Computed values

We ran DFT (r2SCAN) on TcLi<sub>3</sub>O<sub>4</sub> [#59] and found that its mean spins with what they induce (Tc) is 1.73 μB. When manganese(II) ferrocyanide [#162] is calculated with DFT (r2SCAN), the mean spins with what they induce (Mn) is 5 μB. We ran r²SCAN+U on pyrochlore Ni<sub>2</sub>Hg<sub>2</sub>SF<sub>6</sub> and found that its mean spins with what they induce (Ni) is 2 μB. When calcite-type vanadium(III) borate is calculated with r²SCAN+U, the mean spins with what they induce (V) is 2 μB. When Co<sub>4</sub>MoTa [#216] is calculated with DFT (r2SCAN), the mean spins with what they induce (Co) is 1.89 μB. We ran r²SCAN+U on BiCoO<sub>5</sub>As [#2] and found that its mean spins with what they induce (Co) is 3 μB. We ran r²SCAN+U on NaCaMnO4 [Cmcm] and found that its mean spins with what they induce (Mn) is 2 μB. When MnMo<sub>4</sub> [#87] is calculated with DFT (r2SCAN), the mean spins with what they induce (Mn) is 2.81 μB.